{"formula": "C10H10BrClN2OS", "sg": "P-1", "xc": "r2SCAN+rVV10 shifted to the HSE06 gap", "refractive index at 589 nm for light polarized at 33° to b": 1.62, "refractive index at 589 nm in a direction 35° from the a axis": 1.98, "principal refractive index at 589 nm (axis inclined 16° to c)": 2.16}
{"formula": "Al4SSe3", "sg": "Cm", "xc": "r2SCAN+D3(BJ)", "frequency of the lowest Γ-point optical mode (negative values denote imaginary frequencies) [cm-1]": 69.60}
{"formula": "MoO8SiY2", "sg": "I-4", "xc": "r2SCAN", "conduction-band effective mass parallel to the ab plane [m0]": 2.3}
{"formula": "Ba4OCl6 (barium oxychloride)", "sg": "P6_3mc", "case": "electrons as charge carriers", "xc": "r2SCAN + spin-orbit coupling", "thermopower S with 1e+18 carriers/cm³ at 900 K [uV/K]": -730, "thermopower S with 1e+19 carriers/cm³ at 900 K [uV/K]": -532, "thermopower S with 1e+20 carriers/cm³ at 900 K [uV/K]": -338, "thermopower S with 1e+21 carriers/cm³ at 900 K [uV/K]": -160}
{"formula": "Ba2CaTe3", "sg": "P-3m1", "case": "barium-site potassium", "xc": "r2SCAN+rVV10 with HSE06 band edges", "remark": "further charges may be stable", "number of unpaired electrons in the 0 charge state": 1, "number of unpaired electrons in the -1 charge state": 0.00}
{"formula": "C15H18BrNO3", "sg": "P2_1", "xc": "r2SCAN+rVV10", "average volume of carbon atoms by Bader partitioning [Å^3]": 9.1, "average volume of hydrogen atoms by Bader partitioning [Å^3]": 6.4, "average volume of oxygen atoms by Bader partitioning [Å^3]": 15.8, "average volume of nitrogen atoms by Bader partitioning [Å^3]": 6.7, "average volume of bromine atoms by Bader partitioning [Å^3]": 37.3}
{"formula": "calcium-ferrite-type CaGa2O4", "case": "(100) facet", "xc": "r2SCAN", "VBM depth below vacuum [eV]": 4.4}
{"formula": "La3BS6", "sg": "Cmc21", "xc": "r2SCAN", "principal component of the electric field gradient at the boron site [×10²¹ V/m²]": -0.138, "EFG asymmetry parameter η at the B site": 0.45, "magnitude of e²qQ/h at the B site [MHz]": 0.135, "highest-frequency B NQR line [MHz]": 0.070}
{"formula": "Au5GeZn4", "sg": "P4/mmm", "case": "at 8 GPa", "xc": "r2SCAN", "DOS within ~0.2 eV of EF [states/eV per atom]": 0.214}
{"formula": "Al2HgO4", "sg": "P-42m", "xc": "MACE-MPA-0 (machine-learned potential)", "frequency of the lowest Γ-point optical mode (negative values denote imaginary frequencies) [cm-1]": 57.09}
{"formula": "CrMn2Ni", "sg": "P4/mmm", "xc": "r2SCAN", "average volume of chromium atoms by Bader partitioning [Å^3]": 13.0, "average volume of manganese atoms by Bader partitioning [Å^3]": 12.6, "average volume of nickel atoms by Bader partitioning [Å^3]": 14.1}
{"formula": "Ga2Te3Se2", "sg": "C2/m", "xc": "r2SCAN+D3(BJ)", "theoretical density [g/cm3]": 5.532, "mean nearest-neighbor separation [Å]": 2.518, "a [Å]": 13.03, "lattice parameter b [Å]": 4.077, "lattice constant c [Å]": 9.486, "interaxial angle β in the conventional cell [°]": 125.9}
{"formula": "cubic Laves phase MgZn2", "xc": "r2SCAN", "elastic tensor component C11 [GPa]": 122, "elastic tensor component C12 [GPa]": 50.5, "elastic tensor component C44 [GPa]": 57.5}
{"formula": "La2NS", "sg": "C2/m", "xc": "r2SCAN", "formation energy per atom [eV/atom]": -1.9}
{"formula": "GaIrMgTi", "sg": "F-43m", "xc": "PBEsol", "calculated band gap [eV]": 1.0}
{"formula": "SiTe3Y4", "sg": "Cmmm", "xc": "r2SCAN+rVV10", "elastic tensor component C11 [GPa]": 115, "elastic tensor component C12 [GPa]": 22.5, "elastic tensor component C13 [GPa]": 62.1, "elastic tensor component C22 [GPa]": 155, "elastic tensor component C23 [GPa]": 20.1, "elastic tensor component C33 [GPa]": 119}
{"formula": "AlGe2Mn2", "sg": "Cmmm", "xc": "r2SCAN", "net spin moment [μB/atom]": 0.0}
{"formula": "Ba2BiO5Sc", "sg": "Cmc2_1", "case": "free holes", "xc": "HSE06 + spin-orbit coupling", "remark": "The holes are so heavy that they may hop rather than move in bands, which the calculation assumes", "maximum S²σ/τ at 300 K [×10¹⁰ W/(m K² s)]": 11, "maximum S²σ/τ at 600 K [×10¹⁰ W/(m K² s)]": 17, "maximum S²σ/τ at 900 K [×10¹⁰ W/(m K² s)]": 19}
{"formula": "Cr2Pt9Rh", "sg": "P4/mmm", "xc": "r2SCAN", "calculated fundamental gap including spin–orbit effects [eV]": 0.00}
{"formula": "Sc6NiSb2", "sg": "P-62m", "xc": "r2SCAN", "Sc 3d projected DOS at the Fermi level (states/eV per Sc atom)": 0.81, "Ni 3d projected DOS at the Fermi level (states/eV per Ni atom)": 0.26, "Sb 5s projected DOS at the Fermi level (states/eV per Sb atom)": 0.009, "Sb 5p projected DOS at the Fermi level (states/eV per Sb atom)": 0.059}
{"formula": "SScSe", "sg": "C2/m", "case": "at 300 K", "xc": "r2SCAN", "median group speed of heat-carrying modes in the direction of poorest heat conduction [km s⁻¹]": 1.6, "median heat-carrier lifetime in the least thermally conductive direction [ps]": 25}
{"formula": "BaMg3Se4", "sg": "P6_3/mmc", "xc": "HSE06", "V/N [Å³ per atom]": 24}
{"formula": "C10H8F3LiN4O", "sg": "P-1", "xc": "r2SCAN+rVV10", "elastic tensor component C45 [GPa]": 0.7, "elastic tensor component C46 [GPa]": -2.2, "elastic tensor component C56 [GPa]": 0.0}
{"formula": "MgCd3Te4", "sg": "Amm2", "case": "In on Cd's site, site 2a at 0 0 0.5", "xc": "HSE06", "remark": "further charges may be stable", "E(0/+) - E_VBM [eV]": 1.90, "donor ionization energy (0/+) [eV]": 0.02}